Computed values

r²SCAN gives Ti6ON5(131) surface (C2/m) an adsorption energy of F by r2SCAN of -2.16 eV.

r²SCAN predicts that the (010) surface of Ti5TaC5 (C2/m) has an adsorption energy of F by r2SCAN of -2.362 eV.